[r2SCAN+rVV10] K₃AcSb₂Se₆ in C2/m, #12: energy above hull (E_hull) = 25 meV atom⁻¹, cohesion energy = 3.58 eV atom⁻¹, mass density = 4.80 g/cc, E_form (SOC) = -1.210 eV atom⁻¹
[r²SCAN] Na3CeSb2S6 in C2/m: energy above hull (E_hull) = 39 meV atom⁻¹, cohesion energy = 3.70 eV atom⁻¹, mass density = 3.79 g/cc, E_form (SOC) = -1.191 eV atom⁻¹
[r2SCAN+U] Sr₆Mn₅O₁₅ in R32, #155: energy above hull (E_hull) = 17 meV atom⁻¹, mass density = 5.16 g/cc
[r²SCAN] K₂EuSi₄O₁₀ in P1̄, #2: energy above hull (E_hull) = 0.0 meV atom⁻¹, cohesion energy = 5.93 eV atom⁻¹, mass density = 3.12 g/cc